DFT results

At the HSE06 + SOC level, p-type transport in Au2 Ba1 S4 Sn1 (space group I222) shows a highest power factor over relaxation time (300 K) of 3.5 ×10¹⁰ W/(m K² s), a highest power factor over relaxation time (600 K) of 9.3 ×10¹⁰ W/(m K² s) and a highest power factor over relaxation time (900 K) of 16 ×10¹⁰ W/(m K² s). According to r2SCAN + SOC, electrons as charge carriers in O6 Sn1 Ta2 (space group C2/m) has a highest power factor over relaxation time (300 K) of 10 ×10¹⁰ W/(m K² s), a highest power factor over relaxation time (600 K) of 23 ×10¹⁰ W/(m K² s) and a highest power factor over relaxation time (900 K) of 32 ×10¹⁰ W/(m K² s). At the r2SCAN + SOC level, p-type transport in Ca1 Cd1 Pb1 (space group P6̄2m) (remark: The undoped crystal's own electrons and holes change the coefficient by 10 μV/K or more up to 10²⁰ per cm³ at 300 K, up to 10²¹ at 600 K and up to 10²¹ at 900 K, and the second set's often at heavier doping and lower temperature too. Those values, of which some even have their sign reversed, hang on the overlap, and on giving electrons and holes the same relaxation time. r2SCAN can close a real gap. HSE06 gives these bands no gap) shows a highest power factor over relaxation time (300 K) of 0.026 ×10¹⁰ W/(m K² s). At the r2SCAN + SOC level, holes in AgCuAl2Se4 (space group I-42m) (remark: The undoped crystal's own electrons and holes change the coefficient by 10 μV/K or more up to 10¹⁸ per cm³ at 900 K, and the second set's often at heavier doping and lower temperature too. Those values hang on the gap, and on giving electrons and holes the same relaxation time. r2SCAN usually makes a gap too narrow. HSE06 gives these bands a gap of 1.68 eV) shows a highest power factor over relaxation time (300 K) of 11 ×10¹⁰ W/(m K² s), a highest power factor over relaxation time (600 K) of 32 ×10¹⁰ W/(m K² s) and a highest power factor over relaxation time (900 K) of 44 ×10¹⁰ W/(m K² s). According to r2SCAN + SOC, p-type transport in F1 In1 Se1 (space group C2/m) has a highest power factor over relaxation time (300 K) of 15 ×10¹⁰ W/(m K² s), a highest power factor over relaxation time (600 K) of 33 ×10¹⁰ W/(m K² s) and a highest power factor over relaxation time (900 K) of 43 ×10¹⁰ W/(m K² s). At the r2SCAN + SOC level, p-type transport in Pt4 Sb4 Ti3 (space group I4̄2m) (remark: The undoped crystal's own electrons and holes change the coefficient by 10 μV/K or more up to 10¹⁹ per cm³ at 900 K, and the second set's often at heavier doping and lower temperature too. Those values hang on the gap, and on giving electrons and holes the same relaxation time. HSE06 gives these bands a gap of 1.37 eV) shows a highest power factor over relaxation time (300 K) of 19 ×10¹⁰ W/(m K² s), a highest power factor over relaxation time (600 K) of 38 ×10¹⁰ W/(m K² s) and a highest power factor over relaxation time (900 K) of 47 ×10¹⁰ W/(m K² s). At the r2SCAN + SOC level, holes in Ga2Ge2O7 (space group C2/m) shows a highest power factor over relaxation time (300 K) of 24 ×10¹⁰ W/(m K² s), a highest power factor over relaxation time (600 K) of 34 ×10¹⁰ W/(m K² s) and a highest power factor over relaxation time (900 K) of 33 ×10¹⁰ W/(m K² s). At the r2SCAN + SOC level, electrons in Cu3AsSe2S2 (space group Fmm2) (remark: The undoped crystal's own electrons and holes change the coefficient by 10 μV/K or more up to 10²⁰ per cm³ at 300 K, up to 10²¹ at 600 K and up to 10²¹ at 900 K, and the second set's often at heavier doping and lower temperature too. Those values, of which some even have their sign reversed, hang on the overlap, and on giving electrons and holes the same relaxation time. r2SCAN can close a real gap) shows a highest power factor over relaxation time (300 K) of 1.6 ×10¹⁰ W/(m K² s), a highest power factor over relaxation time (600 K) of 2.9 ×10¹⁰ W/(m K² s) and a highest power factor over relaxation time (900 K) of 1.1 ×10¹⁰ W/(m K² s).